Calculated properties

Task: estimate the r²SCAN with spin–orbit coupling result for In3GaN4 in Cm (remark: The undoped crystal's own electrons and holes change the coefficient by 10 μV/K or more up to 10¹⁹ per cm³ at 600 K and up to 10²⁰ at 900 K, and the second set's often at heavier doping and lower temperature too. Those values, of which some even have their sign reversed, hang on the gap, and on giving electrons and holes the same relaxation time. r2SCAN usually makes a gap too narrow. HSE06 gives these bands a gap of 1.02 eV).
Answer: undoped conductivity over relaxation time (third, 300 K) 0.0027 ×10¹⁸ per Ω m s, undoped conductivity over relaxation time (third, 600 K) 0.19 ×10¹⁸ per Ω m s and undoped conductivity over relaxation time (third, 900 K) 0.88 ×10¹⁸ per Ω m s

Task: estimate the r²SCAN with spin–orbit coupling result for SrIn₂ in P6₃/mmc, hexagonal (remark: The undoped crystal's own electrons and holes change the coefficient by 10 μV/K or more up to 10²⁰ per cm³ at 300 K, up to 10²⁰ at 600 K and up to 10²⁰ at 900 K, and the second set's often at heavier doping and lower temperature too. Those values, of which some even have their sign reversed, hang on the overlap, and on giving electrons and holes the same relaxation time. r2SCAN can close a real gap. HSE06 gives these bands no gap).
Answer: undoped conductivity over relaxation time (a, 300 K) 61 ×10¹⁸ per Ω m s, undoped conductivity over relaxation time (a, 600 K) 64 ×10¹⁸ per Ω m s, undoped conductivity over relaxation time (a, 900 K) 70 ×10¹⁸ per Ω m s, undoped conductivity over relaxation time (c, 300 K) 23 ×10¹⁸ per Ω m s, undoped conductivity over relaxation time (c, 600 K) 26 ×10¹⁸ per Ω m s and undoped conductivity over relaxation time (c, 900 K) 31 ×10¹⁸ per Ω m s

Task: estimate the r²SCAN with spin–orbit coupling result for rock-salt PbTe (remark: The undoped crystal's own electrons and holes change the coefficient by 10 μV/K or more up to 10¹⁸ per cm³ at 300 K, up to 10¹⁹ at 600 K and up to 10²⁰ at 900 K, and the second set's often at heavier doping and lower temperature too. Those values hang on the gap, and on giving electrons and holes the same relaxation time. r2SCAN usually makes a gap too narrow. HSE06 gives these bands a gap of 0.20 eV).
Answer: undoped conductivity over relaxation time (300 K) 0.25 ×10¹⁸ per Ω m s, undoped conductivity over relaxation time (600 K) 2.0 ×10¹⁸ per Ω m s and undoped conductivity over relaxation time (900 K) 6.1 ×10¹⁸ per Ω m s

Task: estimate the HSE06 with spin–orbit coupling result for Cu2SiSeS2 in Imm2.
Answer: undoped conductivity over relaxation time (600 K) 6.2e-05 ×10¹⁸ per Ω m s and undoped conductivity over relaxation time (900 K) 0.0064 ×10¹⁸ per Ω m s

Q: What does r²SCAN with spin–orbit coupling give for Cu₂CdSnTe₂S₂ in Fmm2, orthorhombic (remark: The undoped crystal's own electrons and holes change the coefficient by 10 μV/K or more up to 10¹⁹ per cm³ at 300 K, up to 10²⁰ at 600 K and up to 10²⁰ at 900 K, and the second set's often at heavier doping and lower temperature too. Those values, of which some even have their sign reversed, hang on the gap, and on giving electrons and holes the same relaxation time. r2SCAN usually makes a gap too narrow. HSE06 gives these bands a gap of 0.53 eV)?
A: The undoped conductivity over relaxation time (c, 300 K) is 0.28 ×10¹⁸ per Ω m s, the undoped conductivity over relaxation time (c, 600 K) is 1.4 ×10¹⁸ per Ω m s and the undoped conductivity over relaxation time (c, 900 K) is 3.3 ×10¹⁸ per Ω m s.

Q: What does r²SCAN with spin–orbit coupling give for Ag2HgSnSeS3 in Cm (remark: The undoped crystal's own electrons and holes change the coefficient by 10 μV/K or more up to 10¹⁸ per cm³ at 300 K, up to 10¹⁹ at 600 K and up to 10²⁰ at 900 K, and the second set's often at heavier doping and lower temperature too. Those values, of which some even have their sign reversed, hang on the gap, and on giving electrons and holes the same relaxation time. r2SCAN usually makes a gap too narrow. HSE06 gives these bands a gap of 0.83 eV)?
A: The undoped conductivity over relaxation time (300 K) is 0.022 ×10¹⁸ per Ω m s, the undoped conductivity over relaxation time (600 K) is 0.46 ×10¹⁸ per Ω m s and the undoped conductivity over relaxation time (900 K) is 1.5 ×10¹⁸ per Ω m s.

Task: estimate the HSE06 with spin–orbit coupling result for Bi2SeS2 in Immm.
Answer: undoped conductivity over relaxation time (c, 300 K) 0.00026 ×10¹⁸ per Ω m s, undoped conductivity over relaxation time (c, 600 K) 0.047 ×10¹⁸ per Ω m s and undoped conductivity over relaxation time (c, 900 K) 0.39 ×10¹⁸ per Ω m s

Task: estimate the HSE06 with spin–orbit coupling result for Y₃O₃S in R-3, rhombohedral.
Answer: undoped conductivity over relaxation time (a, 900 K) 0.0039 ×10¹⁸ per Ω m s and undoped conductivity over relaxation time (c, 900 K) 0.0018 ×10¹⁸ per Ω m s

Task: estimate the r²SCAN with spin–orbit coupling result for YTe2 in P4/nmm (remark: The undoped crystal's own electrons and holes change the coefficient by 10 μV/K or more up to 10²⁰ per cm³ at 300 K, up to 10²¹ at 600 K and up to 10²¹ at 900 K, and the second set's often at heavier doping and lower temperature too. Those values hang on the overlap, and on giving electrons and holes the same relaxation time. r2SCAN can close a real gap).
Answer: undoped conductivity over relaxation time (300 K) 460 ×10¹⁸ per Ω m s, undoped conductivity over relaxation time (600 K) 460 ×10¹⁸ per Ω m s and undoped conductivity over relaxation time (900 K) 460 ×10¹⁸ per Ω m s

Q: What does r²SCAN with spin–orbit coupling give for hexagonal Pd₂Si (remark: The undoped crystal's own electrons and holes change the coefficient by 10 μV/K or more up to 10²¹ per cm³ at 300 K, up to 10²¹ at 600 K and up to 10²¹ at 900 K, and the second set's often at heavier doping and lower temperature too. Those values hang on the overlap, and on giving electrons and holes the same relaxation time. HSE06 gives these bands no gap)?
A: The undoped conductivity over relaxation time (a, 300 K) is 350 ×10¹⁸ per Ω m s, the undoped conductivity over relaxation time (a, 600 K) is 350 ×10¹⁸ per Ω m s, the undoped conductivity over relaxation time (a, 900 K) is 350 ×10¹⁸ per Ω m s, the undoped conductivity over relaxation time (c, 300 K) is 490 ×10¹⁸ per Ω m s, the undoped conductivity over relaxation time (c, 600 K) is 490 ×10¹⁸ per Ω m s and the undoped conductivity over relaxation time (c, 900 K) is 480 ×10¹⁸ per Ω m s.

Task: estimate the r²SCAN with spin–orbit coupling result for Cu2CdGeTe2Se2 in C2 (remark: The undoped crystal's own electrons and holes change the coefficient by 10 μV/K or more up to 10¹⁸ per cm³ at 300 K, up to 10¹⁹ at 600 K and up to 10²⁰ at 900 K, and the second set's often at heavier doping and lower temperature too. Those values, of which some even have their sign reversed, hang on the gap, and on giving electrons and holes the same relaxation time. r2SCAN usually makes a gap too narrow. HSE06 gives these bands a gap of 0.69 eV).
Answer: undoped conductivity over relaxation time (300 K) 0.060 ×10¹⁸ per Ω m s, undoped conductivity over relaxation time (600 K) 0.56 ×10¹⁸ per Ω m s and undoped conductivity over relaxation time (900 K) 1.8 ×10¹⁸ per Ω m s

Q: What does HSE06 with spin–orbit coupling give for BaSrAg2P2 in P-3m1?
A: The undoped conductivity over relaxation time (600 K) is 0.011 ×10¹⁸ per Ω m s and the undoped conductivity over relaxation time (900 K) is 0.19 ×10¹⁸ per Ω m s.

Task: estimate the r²SCAN with spin–orbit coupling result for Cu2WTe4 in I-42m (remark: The undoped crystal's own electrons and holes change the coefficient by 10 μV/K or more up to 10¹⁸ per cm³ at 600 K and up to 10¹⁹ at 900 K, and the second set's often at heavier doping and lower temperature too. Those values hang on the gap, and on giving electrons and holes the same relaxation time. r2SCAN usually makes a gap too narrow. HSE06 gives these bands a gap of 0.95 eV).
Answer: undoped conductivity over relaxation time (300 K) 8.1e-06 ×10¹⁸ per Ω m s, undoped conductivity over relaxation time (600 K) 0.014 ×10¹⁸ per Ω m s and undoped conductivity over relaxation time (900 K) 0.22 ×10¹⁸ per Ω m s

Task: estimate the HSE06 with spin–orbit coupling result for Ta₂Rh₂InSb in I-42d, tetragonal.
Answer: undoped conductivity over relaxation time (600 K) 4.4e-05 ×10¹⁸ per Ω m s and undoped conductivity over relaxation time (900 K) 0.0045 ×10¹⁸ per Ω m s

Q: What does r²SCAN with spin–orbit coupling give for PrTeCl in P4/nmm, tetragonal (remark: The undoped crystal's own electrons and holes change the coefficient by 10 μV/K or more up to 10¹⁸ per cm³ at 600 K and up to 10¹⁹ at 900 K, and the second set's often at heavier doping and lower temperature too. Those values hang on the gap, and on giving electrons and holes the same relaxation time. r2SCAN usually makes a gap too narrow. In the DFT code and without spin-orbit coupling, HSE06 gives these bands a gap of 1.01 eV)?
A: The undoped conductivity over relaxation time (a, 300 K) is 0.00027 ×10¹⁸ per Ω m s, the undoped conductivity over relaxation time (a, 600 K) is 0.057 ×10¹⁸ per Ω m s, the undoped conductivity over relaxation time (a, 900 K) is 0.44 ×10¹⁸ per Ω m s, the undoped conductivity over relaxation time (c, 300 K) is 6.2e-05 ×10¹⁸ per Ω m s, the undoped conductivity over relaxation time (c, 600 K) is 0.015 ×10¹⁸ per Ω m s and the undoped conductivity over relaxation time (c, 900 K) is 0.13 ×10¹⁸ per Ω m s.

Q: What does HSE06 with spin–orbit coupling give for Ag₂GeTe₃ in Cmc2₁, orthorhombic?
A: The undoped conductivity over relaxation time (a, 300 K) is 0.00011 ×10¹⁸ per Ω m s, the undoped conductivity over relaxation time (a, 600 K) is 0.021 ×10¹⁸ per Ω m s, the undoped conductivity over relaxation time (a, 900 K) is 0.17 ×10¹⁸ per Ω m s, the undoped conductivity over relaxation time (b, 300 K) is 0.00012 ×10¹⁸ per Ω m s, the undoped conductivity over relaxation time (b, 600 K) is 0.024 ×10¹⁸ per Ω m s and the undoped conductivity over relaxation time (b, 900 K) is 0.22 ×10¹⁸ per Ω m s.

Task: estimate the r²SCAN with spin–orbit coupling result for Tl₂HgSnTe₄ in I-42m, tetragonal (remark: The undoped crystal's own electrons and holes change the coefficient by 10 μV/K or more up to 10¹⁸ per cm³ at 300 K, up to 10¹⁹ at 600 K and up to 10²⁰ at 900 K, and the second set's often at heavier doping and lower temperature too. Those values, of which some even have their sign reversed, hang on the gap, and on giving electrons and holes the same relaxation time. r2SCAN usually makes a gap too narrow. HSE06 gives these bands a gap of 0.38 eV).
Answer: undoped conductivity over relaxation time (a, 300 K) 0.062 ×10¹⁸ per Ω m s, undoped conductivity over relaxation time (a, 600 K) 0.84 ×10¹⁸ per Ω m s, undoped conductivity over relaxation time (a, 900 K) 2.5 ×10¹⁸ per Ω m s, undoped conductivity over relaxation time (c, 300 K) 0.062 ×10¹⁸ per Ω m s, undoped conductivity over relaxation time (c, 600 K) 0.89 ×10¹⁸ per Ω m s and undoped conductivity over relaxation time (c, 900 K) 2.8 ×10¹⁸ per Ω m s

Q: What does HSE06 with spin–orbit coupling give for Y₂Ti₂O₅S₂ in I4/mmm, tetragonal?
A: The undoped conductivity over relaxation time (a, 900 K) is 9.3e-05 ×10¹⁸ per Ω m s.

Task: estimate the HSE06 with spin–orbit coupling result for K₂Au₂P₂Se₆ in C2/m, monoclinic.
Answer: undoped conductivity over relaxation time (best conducting, 900 K) 0.00040 ×10¹⁸ per Ω m s, undoped conductivity over relaxation time (second, 900 K) 0.00014 ×10¹⁸ per Ω m s and undoped conductivity over relaxation time (third, 900 K) 8.2e-05 ×10¹⁸ per Ω m s

Task: estimate the r²SCAN with spin–orbit coupling result for Y₂Cl₃ in C2/m, monoclinic (remark: The undoped crystal's own electrons and holes change the coefficient by 10 μV/K or more up to 10¹⁸ per cm³ at 600 K and up to 10²⁰ at 900 K, and the second set's often at heavier doping and lower temperature too. Those values, of which some even have their sign reversed, hang on the gap, and on giving electrons and holes the same relaxation time. r2SCAN usually makes a gap too narrow. HSE06 gives these bands a gap of 1.22 eV).
Answer: undoped conductivity over relaxation time (best conducting, 600 K) 0.0056 ×10¹⁸ per Ω m s, undoped conductivity over relaxation time (best conducting, 900 K) 0.14 ×10¹⁸ per Ω m s, undoped conductivity over relaxation time (second, 600 K) 0.0030 ×10¹⁸ per Ω m s, undoped conductivity over relaxation time (second, 900 K) 0.057 ×10¹⁸ per Ω m s, undoped conductivity over relaxation time (third, 600 K) 0.0017 ×10¹⁸ per Ω m s and undoped conductivity over relaxation time (third, 900 K) 0.033 ×10¹⁸ per Ω m s

Task: estimate the r²SCAN with spin–orbit coupling result for CaZn₂P₂ in P-3m1, trigonal (remark: The undoped crystal's own electrons and holes change the coefficient by 10 μV/K or more up to 10¹⁸ per cm³ at 900 K, and the second set's often at heavier doping and lower temperature too. Those values hang on the gap, and on giving electrons and holes the same relaxation time. r2SCAN usually makes a gap too narrow. HSE06 gives these bands a gap of 1.51 eV).
Answer: undoped conductivity over relaxation time (a, 600 K) 0.00027 ×10¹⁸ per Ω m s, undoped conductivity over relaxation time (a, 900 K) 0.018 ×10¹⁸ per Ω m s, undoped conductivity over relaxation time (c, 600 K) 9.3e-05 ×10¹⁸ per Ω m s and undoped conductivity over relaxation time (c, 900 K) 0.0067 ×10¹⁸ per Ω m s

Task: estimate the r²SCAN with spin–orbit coupling result for CdZnSi₂As₄ in I-4, tetragonal.
Answer: undoped conductivity over relaxation time (900 K) 0.0024 ×10¹⁸ per Ω m s

Q: What does HSE06 with spin–orbit coupling give for Ca₃SiO in Pnma, orthorhombic?
A: The undoped conductivity over relaxation time (600 K) is 0.013 ×10¹⁸ per Ω m s and the undoped conductivity over relaxation time (900 K) is 0.18 ×10¹⁸ per Ω m s.

Q: What does r²SCAN with spin–orbit coupling give for Cu₂HgGeSe₃S in Cm, monoclinic (remark: The undoped crystal's own electrons and holes change the coefficient by 10 μV/K or more up to 10¹⁹ per cm³ at 300 K, up to 10²⁰ at 600 K and up to 10²⁰ at 900 K, and the second set's often at heavier doping and lower temperature too. Those values, of which some even have their sign reversed, hang on the gap, and on giving electrons and holes the same relaxation time. r2SCAN usually makes a gap too narrow. HSE06 gives these bands a gap of 0.58 eV)?
A: The undoped conductivity over relaxation time (300 K) is 0.42 ×10¹⁸ per Ω m s, the undoped conductivity over relaxation time (600 K) is 1.5 ×10¹⁸ per Ω m s and the undoped conductivity over relaxation time (900 K) is 3.3 ×10¹⁸ per Ω m s.

Q: What does r²SCAN with spin–orbit coupling give for TbCuPb in P6₃mc, hexagonal (remark: The undoped crystal's own electrons and holes change the coefficient by 10 μV/K or more up to 10²⁰ per cm³ at 300 K, up to 10²⁰ at 600 K and up to 10²¹ at 900 K, and the second set's often at heavier doping and lower temperature too. Those values, of which some even have their sign reversed, hang on the overlap, and on giving electrons and holes the same relaxation time. r2SCAN can close a real gap. In the DFT code and without spin-orbit coupling, HSE06 gives these bands no gap)?
A: The undoped conductivity over relaxation time (a, 300 K) is 87 ×10¹⁸ per Ω m s, the undoped conductivity over relaxation time (a, 600 K) is 87 ×10¹⁸ per Ω m s, the undoped conductivity over relaxation time (a, 900 K) is 87 ×10¹⁸ per Ω m s, the undoped conductivity over relaxation time (c, 300 K) is 30 ×10¹⁸ per Ω m s, the undoped conductivity over relaxation time (c, 600 K) is 32 ×10¹⁸ per Ω m s and the undoped conductivity over relaxation time (c, 900 K) is 34 ×10¹⁸ per Ω m s.

Task: estimate the HSE06 with spin–orbit coupling result for CuPt₂S₄ in P2/m, monoclinic.
Answer: undoped conductivity over relaxation time (600 K) 0.00049 ×10¹⁸ per Ω m s and undoped conductivity over relaxation time (900 K) 0.027 ×10¹⁸ per Ω m s

Task: estimate the HSE06 with spin–orbit coupling result for Tl₂HgSnSe₄ in I-42m, tetragonal.
Answer: undoped conductivity over relaxation time (a, 600 K) 0.00057 ×10¹⁸ per Ω m s, undoped conductivity over relaxation time (a, 900 K) 0.020 ×10¹⁸ per Ω m s, undoped conductivity over relaxation time (c, 600 K) 0.00034 ×10¹⁸ per Ω m s and undoped conductivity over relaxation time (c, 900 K) 0.015 ×10¹⁸ per Ω m s

Q: What does HSE06 with spin–orbit coupling give for BaAu2GeSe2S2 in C2?
A: The undoped conductivity over relaxation time (best conducting, 900 K) is 0.0012 ×10¹⁸ per Ω m s, the undoped conductivity over relaxation time (second, 900 K) is 0.0010 ×10¹⁸ per Ω m s and the undoped conductivity over relaxation time (third, 900 K) is 0.00080 ×10¹⁸ per Ω m s.

Q: What does HSE06 with spin–orbit coupling give for Zr₂TiPd₄As₄ in Pm, monoclinic?
A: The undoped conductivity over relaxation time (300 K) is 30 ×10¹⁸ per Ω m s, the undoped conductivity over relaxation time (600 K) is 31 ×10¹⁸ per Ω m s and the undoped conductivity over relaxation time (900 K) is 32 ×10¹⁸ per Ω m s.

Task: estimate the r²SCAN with spin–orbit coupling result for Ag₆TaVS₈ in P-4m2, tetragonal (remark: The undoped crystal's own electrons and holes change the coefficient by 10 μV/K or more up to 10¹⁸ per cm³ at 900 K, and the second set's often at heavier doping and lower temperature too. Those values hang on the gap, and on giving electrons and holes the same relaxation time. r2SCAN usually makes a gap too narrow. HSE06 gives these bands a gap of 1.84 eV).
Answer: undoped conductivity over relaxation time (a, 600 K) 0.00092 ×10¹⁸ per Ω m s, undoped conductivity over relaxation time (a, 900 K) 0.037 ×10¹⁸ per Ω m s, undoped conductivity over relaxation time (c, 600 K) 0.0013 ×10¹⁸ per Ω m s and undoped conductivity over relaxation time (c, 900 K) 0.051 ×10¹⁸ per Ω m s

Q: What does r²SCAN with spin–orbit coupling give for LaPt2B in P6222 (remark: The undoped crystal's own electrons and holes change the coefficient by 10 μV/K or more up to 10²¹ per cm³ at 300 K, up to 10²¹ at 600 K and up to 10²¹ at 900 K, and the second set's often at heavier doping and lower temperature too. Those values, of which some even have their sign reversed, hang on the overlap, and on giving electrons and holes the same relaxation time. r2SCAN can close a real gap. HSE06 gives these bands no gap)?
A: The undoped conductivity over relaxation time (a, 300 K) is 100 ×10¹⁸ per Ω m s, the undoped conductivity over relaxation time (a, 600 K) is 100 ×10¹⁸ per Ω m s, the undoped conductivity over relaxation time (a, 900 K) is 100 ×10¹⁸ per Ω m s, the undoped conductivity over relaxation time (c, 300 K) is 170 ×10¹⁸ per Ω m s, the undoped conductivity over relaxation time (c, 600 K) is 170 ×10¹⁸ per Ω m s and the undoped conductivity over relaxation time (c, 900 K) is 170 ×10¹⁸ per Ω m s.

Q: What does r²SCAN with spin–orbit coupling give for KMgBi in P4/nmm, tetragonal (remark: The undoped crystal's own electrons and holes change the coefficient by 10 μV/K or more up to 10¹⁸ per cm³ at 600 K and up to 10¹⁹ at 900 K, and the second set's often at heavier doping and lower temperature too. Those values, of which some even have their sign reversed, hang on the gap, and on giving electrons and holes the same relaxation time. r2SCAN usually makes a gap too narrow. HSE06 gives these bands a gap of 0.46 eV)?
A: The undoped conductivity over relaxation time (a, 600 K) is 0.037 ×10¹⁸ per Ω m s, the undoped conductivity over relaxation time (a, 900 K) is 0.29 ×10¹⁸ per Ω m s and the undoped conductivity over relaxation time (c, 900 K) is 0.18 ×10¹⁸ per Ω m s.